Calculated properties

Task: estimate the HSE06 result for rhombohedral InGa3Al4As8 (space group R3m).
Answer: density 4.549 g/cm³, mean distance to the nearest neighbour 2.465 Å, lattice constant a 4.051 Å, lattice constant c 79.46 Å and mean distance from the As site to its 4 nearest neighbours 2.482 Å